DFT results

According to r2SCAN, Fe12 Ge3 Ni1 [Pm-3m] has a Ni local moment of 0.54 μ_B and a Ge local moment of -0.08 μ_B. At the r2SCAN level, Co2 Fe1 Ga1 [P4/mmm] shows a Co local moment of 1.32 μ_B, a Fe local moment of 2.98 μ_B and a Ga local moment of -0.08 μ_B. At the r2SCAN level, Co3B [Pnma] shows a B local moment of -0.10 μ_B. At the r2SCAN+U+rVV10 level, Cl8 Mn2 Pb1 Tl1 [P-3] shows a Pb local moment of -0.12 μ_B and a Mn local moment of 4.18 μ_B.